{"formula": "monoclinic HfO2", "sg": "P21/c", "case": "S_O–Ti_Hf center", "xc": "PBE0", "remark": "S_O–Ti_Hf(+6) may not be converged; the host may rearrange around S_O–Ti_Hf(+6); the host may rearrange around S_O(+6); S_O(+6) may not be converged", "binding energy (positive if they attract) (S_O(+6) + Ti_Hf(0) → S_O–Ti_Hf(+6)) [eV]": 1.15}
{"formula": "diamond cubic Si", "case": "Sn_Si–Cl_i center", "xc": "r2SCAN meta-GGA", "remark": "Sn_Si–Cl_i(+1) is lower with its parts further apart", "binding energy (positive if they attract) (Sn_Si(0) + Cl_i(+1) → Sn_Si–Cl_i(+1)) [eV]": -0.11}
{"formula": "zinc-blende SiGe", "sg": "F-43m", "case": "vacancy of Ge next to a vacancy of Si, an ordered alloy", "xc": "HSE06 hybrid DFT", "remark": "v_Ge–v_Si can rearrange into a lower defect; v_Ge(-1) can rearrange into a lower defect", "binding energy (positive if they attract) (Fermi level at mid-gap) [eV]": 1.91}
{"formula": "InGaZnO4", "sg": "P2/m", "case": "Li on Zn's site next to a vacancy of Ga, an ordered alloy", "xc": "PBE0", "remark": "Li_Zn–v_Ga(0) can rearrange into a lower defect; Li_Zn–v_Ga can rearrange into a lower defect; the host may rearrange around v_Ga(0); v_Ga can rearrange into a lower defect", "binding energy (positive if they attract) (Li_Zn(0) + v_Ga(0) → Li_Zn–v_Ga(0)) [eV]": 1.52}
{"formula": "low quartz (SiO2)", "case": "Mg_Si–Cu_i center", "xc": "HSE06 hybrid DFT", "remark": "the host may rearrange around Mg_Si–Cu_i(-3); Mg_Si–Cu_i(-3) may not be converged; Mg_Si–Cu_i can rearrange into a lower defect; the host may rearrange around Cu_i(-1)", "binding energy (positive if they attract) (Mg_Si(-2) + Cu_i(-1) → Mg_Si–Cu_i(-3)) [eV]": -0.42}
{"formula": "monoclinic ZrO2", "sg": "P21/c", "case": "Ga on Zr's site next to Si on Zr's site", "xc": "HSE06 hybrid DFT", "remark": "some electrons of Ga_Zr–Si_Zr(-3) may be the host's own; the host may rearrange around Ga_Zr–Si_Zr(-3); some electrons of Si_Zr(-2) may be the host's own; a level of Ga_Zr–Si_Zr may be missing", "binding energy (positive if they attract) (Ga_Zr(-1) + Si_Zr(-2) → Ga_Zr–Si_Zr(-3)) [eV]": 0.04}
{"formula": "wurtzite AlN", "case": "Mg_Al–V_Al center", "xc": "HSE06 hybrid DFT", "remark": "Mg_Al–v_Al(-4) may not be converged; Mg_Al–v_Al can rearrange into a lower defect; v_Al can rearrange into a lower defect", "binding energy (positive if they attract) (Fermi level at the conduction band's bottom) [eV]": -1.35}